Simulation summary

Crystal & Space group & Method & Remark & Result \\
\hline
Ca2NiAs & Amm2 & r²SCAN & - & total magnetic moment 0.42 μB/formula unit \\
AsGaO4 & No. 2 & r²SCAN & - & total spin moment 0.00 μB per formula unit \\
scandium niobium nitride (Sc3NbN4) & No. 139 & r²SCAN & - & total spin moment 0.00 μB/formula unit \\
sodium ruthenium bromide (Na3RuBr7) & No. 8 & r²SCAN+rVV10 & - & M_tot 0.00 μB per formula unit \\
AgPN2 & I-42d & r²SCANh & - & magnetic moment 0.00 μB/formula unit \\
intermetallic RuCoSn2 & No. 191 & GGA-PBE & another spin order may be lower & magnetic moment per formula unit 0.88 μB \\
BrCl8Cu & No. 1 & GGA-PBE & - & total magnetic moment per formula unit 0.00 Bohr magnetons \\
FrCsPdBr4 & Pmmm & r²SCAN+rVV10 & - & M_tot 0.00 μB per formula unit \\
GeSbZr & No. 129 & r²SCAN & - & total spin moment per formula unit 0.00 μB \\
lanthanum iron zinc oxide (La2FeZnO6) & No. 148 & HSE & doubtful: the run may have ended in a false, metastable or unconverged electronic or spin state; other calculations of this phase find no net moment & total spin moment 2.0 μB/formula unit \\
nickel tin fluoride (NiSnF6) & No. 148 & r²SCAN+U & - & net magnetic moment 0.00 μB/formula unit \\
HfFe3Zn9 & C2/m & r²SCAN & - & net magnetic moment 2.48 μB per formula unit \\
Li2MgBi & Fm-3m & r²SCAN+rVV10 & - & magnetic moment 0.00 μB/formula unit \\
MnAl3O6 & R3 & r²SCAN & another spin order may be lower & net magnetic moment 4.0 μB/formula unit \\
lithium silver bromide (LiAg3Br4) & No. 215 & r²SCAN+rVV10 & - & total spin moment 0.00 μB per formula unit \\
FeNiSSe & Pmm2 & rev-vdW-DF2 & - & net moment per formula unit 0.00 μB \\
Ag2MnSbS4 & I-42m & DFT-LDA & another spin order may be lower & net magnetic moment 4.07 μB per formula unit \\
KYbW2O8 & C2/c & vdW-DF-cx & - & net magnetic moment 1.00 μB per formula unit \\
scandium tungsten boride (ScW3B4) & No. 38 & GGA-PBEsol & - & total magnetic moment 0.00 μB/formula unit \\
N4SiSnZn2 & No. 7 & r²SCAN & - & magnetic moment 0.00 μB per formula unit \\
titanium chromium telluride (TiCr3Te8) & No. 166 & TM & - & magnetic moment 7.38 μB/formula unit \\
GeSi2TeTi2 & No. 99 & r²SCAN & - & magnetic moment 0.00 μB per formula unit \\
intermetallic TaCo5 & No. 216 & r²SCAN & - & magnetic moment 7.58 μB/formula unit \\
Cl3Lu2O3Sc & No. 12 & BEEF-vdW & - & net magnetic moment 0.00 μB/formula unit \\
clausthalite (PbSe) & - & HSE & - & magnetic moment per formula unit 0.00 μB \\
PtSSe & No. 156 & r²SCAN & - & M_tot 0.00 μB per formula unit \\
FeGaSi & I4mm & r²SCAN & - & magnetic moment per formula unit 0.00 μB \\
B2 CuSc & - & r²SCAN & - & magnetic moment 0.00 μB/formula unit \\
thallium cadmium chromium chloride (TlCdCrCl6) & No. 149 & rSCAN & another spin order may be lower & magnetic moment per formula unit 3.00 μB \\
Y24Cu7CrO48 & P-1 & r²SCAN+U & the magnetic order is undecided & total magnetic moment 3.00 μB/formula unit \\
tungsten boride (WB2) & No. 166 & r²SCAN & - & magnetic moment 0.00 μB/formula unit \\
BaTiTeO6 & Pnma & r²SCAN & - & total magnetic moment per formula unit 0.00 μB \\